DFT results

RhZr3 [#123] was studied in r2SCAN, where its plasma frequency ωp equals 4.19 eV, its rms Fermi velocity ⟨v_F²⟩^(1/2) equals 3.73 ×10⁵ m/s, its figure of merit ρ0λ equals 11.3 ×10⁻¹⁶ Ω m², its minimum plasma energy ħω_p equals 3.99 eV, its maximum Drude plasma frequency equals 4.29 eV and its ρ0λ along the best axis equals 10.9 ×10⁻¹⁶ Ω m².